At the HSE level, a Cl-on-O antisite (Cl_O) in tetragonal bismuthyl chloride (P4/nmm, tetragonal) shows a trap level E_t − E_v (+1/0) of 3.58 eV and a trap depth E_c − E_t (+1/0) of 0.00 eV.
At the r²SCAN level, CuRhGeS4 (Imma) (at 300 K) shows a lattice contribution to the thermal conductivity along a within one grain of size 100 nm of 5.0 W m-1 K-1, a κ_L ∥ b (within one 100 nm grain) of 5.5 W m-1 K-1 and a c-axis κ_ph within one 100 nm crystallite of 5.1 W m-1 K-1.
According to r2SCAN+rVV10 with HSE06 band edges, a NiSb2(101) contact to ZnSb2O6(100) (remark: this method failed a lab check: a barrier's change between two metals on one substrate) has a Φ_Bn of -0.329 eV and a Φ_Bp of 3.14 eV.
According to r2SCAN+rVV10, LaAl3Br12 (P3121, trigonal) has a cell volume per atom of 35.4 Å3/atom.
According to BEEF-vdW, a (0001) slab of Ag3Zn3Al (P63/m, hexagonal) (11.1 Å thick film) (remark: doubtful: it includes the strain energy of another functional's geometry) has a specific surface energy of 0.67 J/m^2.
According to HSE06 + spin-orbit coupling, ZnO/Mg0.375Cd0.25Zn0.375O on Cd0.25Zn0.75O(0001) (remark: this method failed a lab check: barrier for holes) has a hole barrier from ZnO into Mg0.375Cd0.25Zn0.375O of 0.254 eV.
At the r²SCAN level, ReTc2N (P-6m2, hexagonal) shows an ε′(633 nm) of 24 and an ε″(633 nm) of 27.
At the HSE level, a (10-11) slab of paraelectric barium monoaluminate (a half layer of O termination above O and Al, from the bulk band edges) shows a surface ionization energy of 7.28 eV.
At the r²SCAN level, YMn2S4 (P-1, triclinic) shows a ΔE_f of -1.43 eV/atom.
At the r²SCAN level, CsCN7 (cesium 5-azidotetrazolate) (P212121, orthorhombic) shows a m_e* of 11.00 m_e.
According to r²SCAN, BaPdZnSi2 (I-4m2, tetragonal) has a mean atoms-in-molecules (AIM) charge on Ba of 1.21 e, a mean atoms-in-molecules (AIM) charge on Pd of -0.68 e, a mean atoms-in-molecules (AIM) charge on Zn of 0.16 e and a mean atoms-in-molecules (AIM) charge on Si of -0.34 e.
At the r²SCAN level, Y2Pd3PtSi4 (P-4m2, tetragonal) shows an unscreened Drude ħω_p of 4.96 eV, a minimum principal-axis bare plasma energy ħω_p,min of 4.05 eV, a lowest-energy plasmon of 17.62 eV, a localized surface plasmon resonance quality factor −ε_1/ε_2 at 633 nm of 0.14, an absorptance averaged over the solar spectrum in the opaque limit of 42 % and a daylight transmission at 10 nm thickness of 35 %.
According to r²SCAN, the (100) surface of CdZn4O5 (I-4m2) (ending in CdZn4O5 over CdZn4O5) has a shift of the outer Cd atoms toward the vacuum, relative to the slab midplane of -0.06 Å.
According to r2SCAN+U, Li4Mn3O8 (C2/m, monoclinic) has a bulk elastic modulus of 115 GPa.
At the DD-RSH-CAM level, Au3TaSe2Te2 (Cmm2, orthorhombic) shows a calculated E_g (direct) of 2.219 eV.
According to r²SCAN, VMnCoIr (Pmmm) has a net magnetization of 1.30 T and a spin polarization of the density of states at the Fermi level of 70 %.
At the HSE06 + spin-orbit coupling level, p-type conduction in SrTiO3 (strontium titanium oxide) (R-3c, rhombohedral) shows a peak relaxation-time-normalized power factor at 300 K of 38 ×10¹⁰ W/(m K² s), a peak relaxation-time-normalized power factor at 600 K of 72 ×10¹⁰ W/(m K² s) and a peak relaxation-time-normalized power factor at 900 K of 94 ×10¹⁰ W/(m K² s).
According to r²SCAN, TlAsF6 (thallium hexafluoroarsenate) (R-3m, rhombohedral) has a lowest q = 0 optical phonon frequency ν_opt (minus sign if imaginary) of -41.82 cm^-1, a ⟨ε_∞⟩ of 2.335, a directionally averaged long-wavelength refractive index of 1.528 and an optical birefringence (extraordinary minus ordinary) of 0.022.
At the r2SCAN with HSE06 band edges level, S vacancy in Sc2S3 (P-1) (site 2i at 0.35 0.22 0.38) (remark: further charges may be stable) shows a trap level E_t − E_v (+2/+1) of 2.07 eV, a trap depth E_c − E_t (+2/+1) of 0.16 eV, a trap level E_t − E_v (+1/0) of 2.19 eV and a trap depth E_c − E_t (+1/0) of 0.04 eV.
At the TASK level, PbTaNO2 (P4mm) (on the lattice of CaTaNO2) (remark: doubtful) shows a m_e* of 0.60 m_e.
At the r²SCAN level, Ti3TaGa2N2 (P3m1, trigonal) shows an elastic constant C11 of 323 GPa, an elastic constant C12 of 108 GPa, an elastic constant C13 of 122 GPa, an elastic constant C33 of 318 GPa, an elastic constant C44 of 134 GPa and an elastic constant C14 of -3.8 GPa.
According to r2SCAN+rVV10, KBi (P21/c) has a hole effective mass along [010] of 1.1 m_e, a c-axis hole mass m_h,c of 2.8 m_e and a m_h* normal to the bc plane of 24 m_e.
At the HSE level, KTaWO6 (Ima2, orthorhombic) shows a calculated smallest valence-to-conduction band separation at the same k-point of 4.98 eV and a calculated E_g^SOC of 4.72 eV.
According to r²SCAN, Cr2GaC (P63/mmc) has an absolute value of the nuclear quadrupole coupling constant of gallium of 61.7 MHz, a highest-frequency Ga NQR line of 30.8 MHz, an electric field gradient V_zz at C of 0.15 ×10²¹ V/m² and an electric field gradient asymmetry η at the carbon nucleus of 0.00.